First-principles data

Task: estimate the r2SCAN result for Sr2FeH6 (Fm-3m).
Answer: DOS effective mass m_d* of the conduction band 2.7 m_0, effective density of states for electrons at room temperature 1.1e+20 cm^-3, gap to the next-higher conduction band 1.34 eV, hole effective mass 26 m_0, m_dh* 39 m_0 and N_V (300 K) 6.2e+21 cm^-3

Q: What does r2SCAN+rVV10 give for C16H14N2O3S2 (P-1)?
A: The DOS effective mass m_d* of the conduction band is 9.7 m_0, the effective density of states for electrons at room temperature is 7.6e+20 cm^-3, the gap to the next-higher conduction band is 0.01 eV, the hole effective mass is 8.6 m_0, the m_dh* is 8.9 m_0 and the N_V (300 K) is 6.6e+20 cm^-3.